First-principles data

We ran DFT-PBEsol on cubic boron monoarsenide and found that its unit cell volume (8 atoms) is 108.5 Å³.
We ran DFT (r2SCAN) on SnMg2Se3 (space group C2/c) and found that its unit cell volume is 553.7 Å³ and its number of formula units Z is 4.
When Cu4ScSb2 (space group P42/mnm) is calculated with PET-OMat-S (machine-learned potential), the unit cell volume (14 atoms) is 240.2 Å³ and the volume per atom is 17.15 Å³.
When B9C3F15 (space group R-3) is calculated with rev-vdW-DF2, the unit cell volume (hexagonal axes) is 2075 Å³ and the number of atoms in the cell is 162.
We ran DFT (r2SCAN) on ZnMn3 (space group P4/mmm) and found that its unit cell volume is 58.16 Å³, its number of formula units Z is 1 and its volume per atom is 14.54 Å³.
We ran HSEsol+SOC on Ti2W (space group Cmcm) and found that its unit cell volume is 192.6 Å³, its number of formula units Z is 4 and its volume per atom is 16.05 Å³.
When In2Ni2LaB (space group P4/mmm) is calculated with hybrid DFT (HSE06), the unit cell volume is 104.9 Å³, the number of formula units Z is 1 and the volume per atom is 17.48 Å³.
We ran hybrid DFT (HSE06) on SnAuIn (space group F-43m) and found that its unit cell volume (Z = 4) is 293.6 Å³.
When PbSnSi2O8 (space group Pm) is calculated with MACE-MPA-0 (machine-learned potential), the unit cell volume (12 atoms) is 128.7 Å³.
When germanium(II) telluride (space group R-3m) is calculated with r2SCAN+rVV10, the unit cell volume (hexagonal axes, 12 atoms) is 341.8 Å³.
When HgGe2S4 (space group I4/m) is calculated with r2SCAN+rVV10, the unit cell volume (14 atoms) is 374.8 Å³.
When CsTlCdTiO4 (space group I-4) is calculated with hybrid DFT (HSE06), the unit cell volume is 309.6 Å³ and the number of atoms in the cell is 16.
When hexagonal trilithium phosphide (space group P63/mmc) is calculated with PET-OMAD-S (machine-learned potential), the unit cell volume is 114.6 Å³, the number of formula units Z is 2 and the volume per atom is 14.33 Å³.
When Ba5Nb4O15 (space group P-3m1) is calculated with HSE06+D3, the unit cell volume is 332.6 Å³ and the number of formula units Z is 1.
We ran DFT-PBEsol on MgCd4ZnS6 (space group P3m1) and found that its unit cell volume (12 atoms) is 280.9 Å³.
When B4PAs2Sb (space group R3m) is calculated with HISS+SOC, the unit cell volume (hexagonal axes, 24 atoms) is 334.6 Å³.